Calculated properties

[r²SCAN] RhHf2N2 [No. 139]: mean Bader charge (Rh) = -0.70 e, mean Bader charge (Hf) = 2.13 e, mean Bader charge (N) = -1.78 e
[r2SCAN+rVV10] C4H4O4 [No. 14]: mean Bader charge (C) = 0.82 e, mean Bader charge (H) = 0.40 e, mean Bader charge (O) = -1.23 e
[r²SCAN] TiV2Se4 [No. 12]: mean Bader charge (Ti) = 1.63 e, mean Bader charge (V) = 1.27 e, mean Bader charge (Se) = -1.04 e
[r²SCAN] Ni5Zn4In [No. 123]: mean Bader charge (Ni) = -0.25 e, mean Bader charge (Zn) = 0.23 e, mean Bader charge (In) = 0.35 e
[r²SCAN] Ba5HfN4F2 [No. 38]: mean Bader charge (Ba) = 1.38 e, mean Bader charge (Hf) = 2.20 e, mean Bader charge (N) = -1.84 e, mean Bader charge (F) = -0.88 e
[r²SCAN] Ir3Pt [R-3m]: mean Bader charge (Ir) = 0.03 e, mean Bader charge (Pt) = -0.10 e
[r²SCAN] CuInGa3 [P21/m]: mean Bader charge (Cu) = -0.40 e, mean Bader charge (In) = 0.26 e, mean Bader charge (Ga) = 0.05 e
[r²SCAN] TaNb2Ir [No. 40]: mean Bader charge (Ta) = 0.74 e, mean Bader charge (Nb) = 0.78 e, mean Bader charge (Ir) = -2.29 e
[r2SCAN+rVV10] SrNb3Se6 [No. 193]: mean Bader charge (Sr) = 1.53 e, mean Bader charge (Nb) = 1.43 e, mean Bader charge (Se) = -0.97 e
[r²SCAN] AuInSn [No. 62]: mean Bader charge (Au) = -1.05 e, mean Bader charge (In) = 0.56 e, mean Bader charge (Sn) = 0.48 e